First-principles data

| Crystal | Symmetry | Case | Theory | Result |
|---|---|---|---|---|
| Mn4FeC2 | C2 | - | r²SCAN | ΔE_f 0.04 eV/atom |
| TlCmTe2 | R-3m, no. 166 | - | r²SCAN+rVV10 | occupation n_5s per Te atom 1.7; occupied Te 5s band center relative to the valence band maximum -10.99 eV; occupation n_5p per Te atom 4.4; occupied Te 5p band center relative to the valence band maximum -2.46 eV |
| CsCdAs (cesium cadmium arsenide) | P6_3/mmc, no. 194 | - | r²SCAN+rVV10 | E_form of the lowest-energy stoichiometric antisite pair 1.92 eV |
| stannite-type Cu2HgSiTe4 | - | silicon antisite on the copper site, defect formation energy minimized over growth conditions | r²SCAN+rVV10 with HSE06 band edges | formation energy at the VBM for charge state +3 1.31 eV; formation energy at the VBM for charge state +2 1.59 eV; formation energy at the VBM for charge state +1 1.61 eV; formation energy at the VBM for charge state -1 2.97 eV |
| C7H13NO4 | Pc, no. 7 | - | r²SCAN+rVV10 | E_hull 185 meV atom⁻¹; atomization energy per atom 4.44 eV/atom; theoretical density 1.49 g/cm^3 |
| Zr4CrN5 | R-3m | - | PBEsol | near-Fermi-level density of states (DOS, window half-width ≈ 0.2 eV) 0.313 states/eV per atom; spin polarisation in the vicinity of the Fermi level -15.73 %; maximum local spin moment 2.026 μB |
| Ti6O (titanium oxide) | P-31c, no. 163 | - | r²SCAN with the coupling to phonons | Sommerfeld constant from r2SCAN with any spin-orbit coupling correction included 13.64 mJ/(mol K²) |
| Bi2ZnPdO6 (bismuth zinc palladium oxide) | R3, no. 146 | - | HSE06 + SOC | thermopower S (undoped, a direction, 900 K) -858 μV K⁻¹; intrinsic Seebeck coefficient along the c axis at 900 K -500 μV K⁻¹ |
| gamagarite (Ba2FeV2O8(OH)) | - | - | r²SCAN + SOC | magnetic anisotropy constant K 0.044 MJ/m³; E_MCA 0.057 meV per magnetic atom |
| Ta-Zn compound TaZn3 | P-6m2, no. 187 | - | MS2 | mean atomic volume 15.1 Å³ per atom |
| InAl2P2Sb | I-4m2, no. 119 | - | PET-OMAD-S (machine-learned potential) | softest optical mode frequency at q = 0 (negative if unstable) 68.29 cm⁻¹ |
| Sn2Ge5Si | P3m1, no. 156 | ε_[0001] = +3%, uniaxial | HSE06 | calculated band gap 0.00 eV |
| Fe-Pt compound Fe2Pt3 | Fdd2, no. 43 | - | r²SCAN | average QTAIM charge of Fe 0.88 e; average QTAIM charge of Pt -0.58 e |
| Pm-3m LaSn3(100) with an I4/mmm NbGa3(101) overlayer | - | - | r²SCAN+rVV10 | W_sep 2.24 J m⁻²; minimum atom–atom distance between film and substrate 2.65 Å; work function of NbGa3 minus that of LaSn3 0.02 eV |
| MoNiAu2 | P4mm | - | r²SCAN | N(E_F) 0.69 per eV per atom |
| La-Co-Ga compound LaCoGa5 | P4/mmm, no. 123 | - | r²SCAN | softest optical mode frequency at q = 0 (negative if unstable) 43.77 cm⁻¹ |